With r²SCAN, we obtain for orthorhombic CuY in Cmcm, orthorhombic an E_above_hull of 11 meV per atom, a crystal binding energy relative to isolated atoms of 4.24 eV per atom, a D(E_F) of 0.83 per eV per atom, a γ_band of 3.90 mJ/(mol K²) and a calculated density of 5.88 g/cc.

Calculations on LaYCu in I4mm with r²SCAN yield an E_above_hull of 80 meV per atom, a crystal binding energy relative to isolated atoms of 4.06 eV per atom, a D(E_F) of 1.04 per eV per atom, a γ_band of 7.35 mJ/(mol K²) and a calculated density of 5.90 g/cc.

Calculations on cubic CoTa7 in Im-3m, cubic with PBEsol+DMFT yield a Sommerfeld parameter γ of 23.200 mJ/(mol K²).

With PBEsol+DMFT, we obtain for trigonal CNbZr in P-3m1, trigonal (2/2 SL) a Sommerfeld parameter γ of 4.530 mJ/(mol K²).

With PBEsol+DMFT, we obtain for trigonal C6Si3Ta2Ti in P3m1, trigonal a Sommerfeld parameter γ of 14.89 mJ/(mol K²).

Calculations on a-Zr0.93Hf0.07Ox with r2SCAN+rVV10 (remark: a learned potential made the glass) yield a vibrational entropy at 300 K of 2.26 k_B per atom and a zero-point vibrational energy of 68.2 meV per atom.

Calculations on hexagonal BaCo3Pb2 in P6/mmm, hexagonal with PBEsol+DMFT yield a Sommerfeld parameter γ of 45.582 mJ/(mol K²).

With PBEsol+DMFT, we obtain for CoPtCu5 in R3m (+2.4% biaxial strain in the (0001) plane) a Sommerfeld parameter γ of 59.633 mJ/(mol K²).